Simulation summary

At the r2SCAN+rVV10 level, the (010) facet of realgar (As$_{4}$S$_{4}$) shows a surface formation energy of 0.2 J m-2.

According to r2SCAN, TiPd$_{6}$Ag [P4/mmm] has an imaginary part of the interband dielectric function at 3 eV of 17 and an imaginary part of the interband dielectric function at 5 eV of 5.5.

According to r2SCAN+rVV10, NiSiSe$_{3}$ [C2/m] (at 600 kelvin) has a median velocity of phonons carrying heat along the best-conducting direction of 2.5 km s⁻¹ and a median lifetime of heat-carrying phonons along the direction of highest thermal conductivity of 5.5 ps.

At the r2SCAN level, SrWN$_{3}$ [P1] shows a largest component of the Pockels tensor of 13.5 pm/V, a maximum n³r of 293 pm/V and a maximum electro-optic figure of merit n³r/ε (ε along the field) of 17.7 pm/V.

According to r2SCAN+rVV10, BrCl [Cmcm] has a largest component of the Pockels tensor of 0.00 pm/V, a maximum n³r of 0.00 pm/V and a maximum electro-optic figure of merit n³r/ε (ε along the field) of 0.00 pm/V.

At the r2SCAN+rVV10 level, TlP15 [P-1] shows a distance between nearest phosphorus atoms of 2.15 Å and a shortest Tl–P bond length of 3.23 Å.

According to r2SCAN, NaGdSiS4 [P21] has an electron DOS mass m$_{de}$ of 37 m0, a 300 K effective density of conduction-band states N$_{C}$ of 5.6e+21 cm⁻³, an energy separation to the next conduction band of the same spin of 0.01 eV, an effective mass (holes) of 1.9 m0, a density-of-states mass m$_{d}$* for holes of 3.5 m0 and a VB effective density of states at 300 K of 1.6e+20 cm⁻³.

At the r2SCAN+rVV10 level, LaIn3 [Pm-3m] shows an E$_{form}$ of -0.6 eV per atom. In the lab, it shows a formation enthalpy of -209 kJ/mol (AuCu3 type, 298 K, calorimetry).

At the r2SCAN and r2SCAN+rVV10 level, AuBrF$_{6}$ [P2$_{1}$] (remark: signs depend on the cell's orientation) shows an ionic contribution to the electro-optic coefficient r$_{12}$ of 0.77 pm/V, an ionic contribution to the electro-optic coefficient r$_{32}$ of 0.19 pm/V, an ionic contribution to the electro-optic coefficient r$_{43}$ of 0.05 pm/V, an ionic contribution to the electro-optic coefficient r$_{63}$ of 0.00 pm/V, an ionic contribution to the electro-optic coefficient r$_{61}$ of -1.68 pm/V and an ionic contribution to the electro-optic coefficient r$_{22}$ of -1.51 pm/V.

According to r2SCAN, BaLaCuS$_{3}$ [Pnma] has a mean atomic volume of 24 Å3/atom.

At the PBEsol on HSE06 bands + SOC level, holes in alpha-SnSe [Pnma] (remark: The mobility isn't shown to be converged with the carriers' mesh of wavevectors; Its two meshes differ by a factor of 1.5 or more, so the mobility and what follows from it may be far off) shows a carrier drift mobility (300 K) of 150 cm² V⁻¹ s⁻¹, a weighted mobility μ$_{w}$ at 300 K of 150 cm² V⁻¹ s⁻¹, a diffusion coefficient D at 300 K of 3.9 cm²/s, a momentum relaxation time at 300 K of 29 fs, a transport effective mass at 300 K of 0.33 m0 and a total density-of-states effective mass at 300 K of 0.99 m0.

According to r2SCAN, LaNi$_{3}$In$_{2}$ [P$\bar{6}$2m] has a mean La Bader volume of 21.8 Å3, a mean Ni Bader volume of 15.3 Å3 and a mean In Bader volume of 20.3 Å3.

At the PBEsol level, SrYF$_{5}$ [Immm] (remark: doubtful) shows a hole effective mass m$_{h}$* harmonically averaged over directions of 6.455 m0.

At the r2SCAN+rVV10 level, C$_{6}$H$_{4}$O$_{4}$N$_{2}$·2H$_{2}$O [P$\bar{1}$] shows a distance to the convex hull of 164 meV/atom, a cohesive energy per atom of 4.82 eV per atom and a calculated density of 1.82 g/cm³.

According to rSCAN, TiNb$_{2}$Mo [F$\bar{4}$3m] has a density of states within about 0.2 eV of the Fermi energy of 1.462 states/eV per atom and a Fermi velocity averaged over the Fermi surface of 4.540 10⁵ m/s.

According to r2SCAN + SOC, Ac$_{2}$TiVS$_{6}$ [P2$_{1}$/c] has an orbital moment μ$_{L}$ of Ti for b-axis magnetisation of 0.000 Bohr magnetons and an orbital moment μ$_{L}$ of V for b-axis magnetisation of -0.024 Bohr magnetons.

According to r2SCAN+SOC, PtCu3Al [R3m] has a density of states within about 0.4 eV of the Fermi energy of 0.381 states/eV per atom.

At the r2SCAN level, Hf$_{2}$Mn$_{2}$Ga [P4/mbm] shows a site-resolved magnetic moment (Hf) of -0.25 Bohr magnetons and a site-resolved magnetic moment (Mn) of 3.05 Bohr magnetons.

At the r2SCAN level, La2Ce3PuN6 [#12] shows an E$_{form}$ of -1.6 eV per atom.

At the r2SCAN + SOC level, holes in Sn(SeO$_{3}$)$_{2}$ [P2$_{1}$/c] shows a largest ratio of power factor to scattering time at 300 K of 8.0 ×10¹⁰ W/(m K² s), a largest ratio of power factor to scattering time at 600 K of 15 ×10¹⁰ W/(m K² s) and a largest ratio of power factor to scattering time at 900 K of 20 ×10¹⁰ W/(m K² s).

At the rev-vdW-DF2 level, a nanosheet of LuInI$_{6}$ [C2] (1 layer thick) shows a surface ionisation energy of 6.5 eV.

According to r2SCAN with HSE06 band edges, a v$_{\mathrm{F}}$ center in SrSnF$_{6}$ [Fm$\bar{3}$m] (defect formation energy minimized over growth conditions) has a ΔE$_{f}$(q = +1) with the Fermi energy at the VBM of -3.27 eV, a ΔE$_{f}$(q = 0) with the Fermi energy at the VBM of 1.90 eV and a ΔE$_{f}$(q = -1) with the Fermi energy at the VBM of 8.22 eV.

According to AM05, Si$_{5}$C [P$\bar{6}$m2] (-2% [1$\bar{1}$00] uniaxial strain) has a density of states within about 0.4 eV of the Fermi energy of 0.142 states/eV per atom.

At the r2SCAN level, Co$_{3}$As [Cmcm] shows an intensity reflection coefficient at 450 nm of 58 %, an intensity reflection coefficient at 550 nm of 60 %, an intensity reflection coefficient at 633 nm of 62 % and an intensity reflection coefficient at 650 nm of 63 %.